PbHg4Te5 (No. 44) by DFT-HSE06 => unit cell volume 753.8 Å³, number of formula units Z 2
Nb4SbSe8 (No. 216) by r2SCAN+D3(BJ) => unit cell volume 1200 Å³, number of formula units Z 4